First-principles data

| Formula | Space group | Functional | Tc (anisotropic Eliashberg, r2SCAN) [K] |
|---|---|---|---|
| Pd3CuGa4 | R3 | anisotropic Eliashberg theory in r²SCAN | 0.0 |